Task: estimate the PBEsol0 result for BaSr4N2O2 [C2/m].
Answer: unit cell volume 377.0 Å³ and number of formula units Z 2

Task: estimate the GFN1-xTB (tight binding) result for Al3BAs3P [Cm].
Answer: unit cell volume (Z = 2) 305.8 Å³ and volume per atom 19.11 Å³

Task: estimate the r²SCAN+D3(BJ) result for CO2 [Pa-3] (remark: doubtful: two programs disagree under rVV10).
Answer: unit cell volume 166.0 Å³ and number of atoms in the cell 12

Task: estimate the SCAN+rVV10 result for SrAgP [P63/mmc].
Answer: cell volume V (6 atoms) 137.7 Å³

Q: What does PBEsol give for CoPdSi4 [R-3m]?
A: The cell volume V (hexagonal axes, 18 atoms) is 251.8 Å³.

Q: What does PBEsol give for Lu6AlGaN2 [Fm-3m]?
A: The unit-cell volume is 759.4 Å³ and the number of formula units Z is 4.

Q: What does HSE06 give for delta′-NbN?
A: The volume of the unit cell is 41.80 Å³ and the number of formula units Z is 2.

Q: What does r2SCAN give for BaBO3 [P1]?
A: The cell volume (Z = 2) is 157.1 Å³.